First-principles data

[r²SCAN+rVV10 shifted to the HSE06 gap] orthorhombic Cu2TlKBr4 in I222, orthorhombic: direct absorption onset at α = 1 μm⁻¹ = 3.87 eV, theoretical offset of the absorption onset above the band gap = 0.23 eV, direct absorption onset at α = 10 μm⁻¹ = 3.88 eV, coefficient of direct absorption for 589 nm light = 0.00 per μm, ideal solar cell efficiency η (thickness L = 0.5 μm, direct absorption) = 0.1 %
[r²SCAN+rVV10 and r²SCAN] triclinic Tl3SbS4 in P-1, triclinic: Fröhlich polaron constant α of conduction electrons = 1.53, electron polaron binding energy = 28 meV, polaron mass for electrons = 0.47 m0, average longitudinal optical (LO) phonon energy = 18 meV
[r²SCAN+rVV10] triclinic V5Na3O14 in P-1, triclinic, temperature: 300: phonon thermal conductivity along the c axis at 300 K from r2SCAN Boltzmann transport calculations = 1.02 W/m-K
[r²SCAN + SOC] soluble anhydrite (CaSO4) in P6222, hexagonal, conduction electrons: thermoelectric power (TEP) at 900 K with doping of 1e+18 per cubic centimetre = -582 μV K⁻¹, thermoelectric power (TEP) at 900 K with doping of 1e+19 per cubic centimetre = -384 μV K⁻¹, thermoelectric power (TEP) at 900 K with doping of 1e+20 per cubic centimetre = -196 μV K⁻¹, thermoelectric power (TEP) at 900 K with doping of 1e+21 per cubic centimetre = -60 μV K⁻¹
[r²SCAN+rVV10] triclinic Ni7Ta3 in P-1, triclinic, (10-1) surface plane, treated as non-magnetic: surface formation energy = 3.0 J/m^2
[HSE06] trigonal AgC2N3 in P3121, trigonal: theoretical direct band gap = 4.51 eV, theoretical E_g^SOC = 4.32 eV
[r2SCAN] AgRh5S8 in F-43m: main component V_zz of the EFG tensor at Ag = 0.00 ×10²¹ V/m²
[r2SCAN] tetragonal Ga2PdRh2 in P4/mbm, tetragonal: Rh 4d contribution to N(E_F) in states per eV per Rh atom = 0.49, Pd 4d contribution to N(E_F) in states per eV per Pd atom = 0.34, Ga 4s contribution to N(E_F) in states per eV per Ga atom = 0.030, Ga 4p contribution to N(E_F) in states per eV per Ga atom = 0.21
[r2SCAN] Ta4CuGe in I422: total e–ph coupling constant = 0.45, percentage of the electron-phonon coupling constant λ from the three lowest branches = 31 %, T_c = 0.59 K, anisotropic superconducting transition temperature = 0.65 K, McMillan T_c = 0.66 K, T_c^AD = 0.67 K
[r2SCAN] orthorhombic Cs5GeAs3 in Pnma, orthorhombic: bulk modulus B = 15 GPa
[r²SCAN shifted to the HSE06 gap] rhombohedral InLi2NaCl6 in R3, rhombohedral: direct absorption onset at α = 1 μm⁻¹ = 5.15 eV, theoretical offset of the absorption onset above the band gap = 0.04 eV, direct absorption onset at α = 10 μm⁻¹ = 5.43 eV, coefficient of direct absorption for 589 nm light = 0.00 per μm, ideal solar cell efficiency η (thickness L = 0.5 μm, direct absorption) = 0.0 %
[r²SCAN+rVV10] triclinic C16H28Cl2F6P2Pd in P-1, triclinic: n(H 1s) per atom summed over filled states = 0.7, occupied H 1s band center relative to the valence band maximum = -4.54 eV, n(Cl 3p) per atom summed over filled states = 5.5, occupied Cl 3p band center relative to the valence band maximum = -1.67 eV, n(F 2p) per atom summed over filled states = 5.1, occupied F 2p band center relative to the valence band maximum = -6.85 eV
[r2SCAN] rhombohedral AuPd2Co in R-3m, rhombohedral: magnetic moment on the cobalt atom = 2.27 Bohr magnetons, magnetic moment on the palladium atom = 0.24 Bohr magnetons
[r²SCAN+U] triclinic Pd2Mn2Li8O11 in P1, triclinic: distance between the nearest manganese and oxygen atoms = 1.84 Å, distance between the nearest lithium and oxygen atoms = 1.91 Å, distance between the nearest palladium and oxygen atoms = 2.00 Å
[r²SCAN+rVV10 with HSE06 band edges] triclinic AgP15 in P-1, triclinic, Se(P) defect, most favourable growth environment for this defect, position 2i, (x, y, z) = (0.37, 0.55, 0.63): ΔE_f(q = +1) with the Fermi energy at the VBM = -0.52 eV, ΔE_f(q = 0) with the Fermi energy at the VBM = 0.59 eV, ΔE_f(q = -1) with the Fermi energy at the VBM = 1.82 eV
[r2SCAN] orthorhombic In4AuEu in Cmcm, orthorhombic, (112) surface plane, outermost layer In, subsurface Au: surface formation energy = 0.6 J/m^2
[r²SCAN+rVV10 with HSE06 band edges] tetragonal CuInSe2(101)/cubic K2O(110) junction: valence-band edge of CuInSe2 above that of K2O = -0.244 eV, conduction-band edge of CuInSe2 above that of K2O = -2.72 eV
[r²SCAN+U] spinel Co2ZnO4: ε_inf = 5.90, ionic dielectric constant ε_ion = 3.03, refr. index = 2.43, birefringence magnitude = 0.000, reflectance in the transparent region below the gap = 0.174, optical polarizability = 9.72 Å³ per formula unit
[r2SCAN] Cs2NaLaCl6 in C2/m: r2SCAN-calculated gap in the absence of spin-orbit effects = 5.37 eV
[r²SCAN+rVV10] monoclinic NpUCs2S4 in P2/m, monoclinic: DOS at the Fermi level (SOC included) = 0.19 per eV per atom
[HSE06] RbMoCl6 in C2/c: theoretical bandgap = 1.2 eV
[r2SCAN] orthorhombic Au2Ca2Sr in Cmc21, orthorhombic: Sr 4d contribution to N(E_F) in states per eV per Sr atom = 0.54, Ca 3d contribution to N(E_F) in states per eV per Ca atom = 0.44, Au 5d contribution to N(E_F) in states per eV per Au atom = 0.025
[r²SCAN+rVV10] orthorhombic PbZrO3(100)/tetragonal LaCuOSe(102): work of interfacial separation = 1.19 J/m^2, shortest interfacial contact distance = 2.13 Å, interface dipole (ID) = -0.0697 eV
[DD-RSH-CAM] ferroelectric NbLiO3, La(Li) defect (remark: further charges may be stable): luminescence band width at 300 K for capture of an electron by the defect with charge +3 = 0.83 eV